K2Fe3Se4 (space group Ibam) / DFT-r2SCAN / unit cell volume (36 atoms) 882.0 Å³
NaScSn₂O₆ (space group R3, rhombohedral) / DFT-r2SCAN / cell volume V (hexagonal axes, 30 atoms) 362.4 Å³ / volume per atom 12.08 Å³
TaNiAu₂ (space group P4mm, tetragonal) / DFT-r2SCAN / conventional cell volume 62.92 Å³ / number of formula units Z 1
Ba₃Pt₂ZrO₉ (space group P6₃/mmc, hexagonal) / DFT-r2SCAN / unit-cell volume (30 atoms) 429.6 Å³ / volume per atom 14.32 Å³
Na₂ZnSiSe₄ (space group I4̄2m, tetragonal) / r²SCAN+D3(BJ) / volume of the conventional unit cell (16 atoms) 351.6 Å³
LiLaO₂ (space group R3̄m, rhombohedral) / WC / unit cell volume (hexagonal axes, 12 atoms) 214.0 Å³
Cd₄SiS₆ (space group Cc, monoclinic) / DFT-PBEsol / cell volume (Z = 4) 999.1 Å³
AuSbTe (space group C2/c, monoclinic) / DFT-r2SCAN / conventional cell volume 681.8 Å³ / number of atoms in the cell 24
KLiH2Te2 (space group Pm) / MACE-MPA-0 (machine-learned potential) / unit cell volume 173.1 Å³ / number of formula units Z 1
NbMoAs2 (space group Imm2) / DFT-HSE06 / unit-cell volume (Z = 2) 131.8 Å³ / volume per atom 16.48 Å³
TaMnRhAl (space group F4̄3m, cubic) / DFT-PBE / unit cell volume (Z = 4) 226.2 Å³
In2B5P3As4 (space group R3m) / DFT-HSE06 (remark: doubtful: this method may have relaxed the cell to another structure than the given one) / unit cell volume (hexagonal axes) 694.7 Å³ / number of formula units Z 3
hexagonal Mn₅Si₃ (space group P6₃/mcm, hexagonal) / DFT-r2SCAN / unit-cell volume (16 atoms) 202.4 Å³
SrCa2In2Ge (space group Cmcm) / DFT-r2SCAN / cell volume (Z = 4) 730.3 Å³ / volume per atom 30.43 Å³
V₂CrFe (space group Fm3̄m, cubic) / DFT-r2SCAN (remark: doubtful: a missing or small moment may come from starting with too little spin, or none) / unit cell volume 188.1 Å³ / number of atoms in the cell 16
NbPtCu₄ (space group F4̄3m, cubic) / DFT-r2SCAN / volume of the conventional unit cell (Z = 4) 308.8 Å³
TaCo (space group Pnma) / DFT-r2SCAN / cell volume V (Z = 4) 112.6 Å³
Sr₃TaO₅ (space group P6₃/m, hexagonal) / DFT-r2SCAN / volume of the conventional unit cell 880.7 Å³ / number of formula units Z 6
RuSi₂ (space group Fm3̄m, cubic) / PET-OMat-S (machine-learned potential) / volume of the conventional unit cell (12 atoms) 183.1 Å³
SrTaN₂ (space group P2₁/m, monoclinic) / DFT-r2SCAN / cell volume V 123.4 Å³ / number of formula units Z 2 / volume per atom 15.43 Å³
rhombohedral TiF₃ / vdW-DF2 / unit cell volume (hexagonal axes) 380.2 Å³ / number of atoms in the cell 24
Cs₂AgInI₆ (space group Fm3̄m, cubic) / PET-OMAD-S (machine-learned potential) / unit cell volume 1603 Å³ / number of atoms in the cell 40
1T-FeCl2 (space group P-3m1) / r²SCAN+rVV10 / cell volume (Z = 1) 63.15 Å³ / volume per atom 21.05 Å³
Pt₇Sn (space group Fm3̄m, cubic) / HSE12s / volume of the unit cell (Z = 4) 498.4 Å³
Heusler FeCo2Sn (space group Fm-3m) / DFT-HSE06 / unit cell volume (Z = 4) 214.4 Å³ / volume per atom 13.40 Å³
Ti₃Co₂PtSi₃ (space group Cm, monoclinic) / CHGNet 0.3.0 (machine-learned potential) / cell volume 270.6 Å³ / number of atoms in the cell 18
Nb₂AlC (space group R3̄m, rhombohedral) / PET-OMAD-S (machine-learned potential) / cell volume V (hexagonal axes) 173.8 Å³ / number of atoms in the cell 12
Sr3NiO4 (space group R-3c) / rigid-ion Morse (force field) / unit cell volume (hexagonal axes) 771.2 Å³ / number of formula units Z 6
baddeleyite-type NbNO (space group P2₁/c, monoclinic) / BLYP+U / unit cell volume 138.2 Å³ / number of formula units Z 4
CuSbF₆ (space group Fm3̄m, cubic) / SCAN+rVV10 / cell volume V 512.0 Å³ / number of formula units Z 4
SbAlO2S (space group P4mm) / HISS / cell volume V (Z = 1) 72.13 Å³
Rh₃ZnGa₂ (space group P4/mmm, tetragonal) / r²SCAN+SOC / cell volume (6 atoms) 80.46 Å³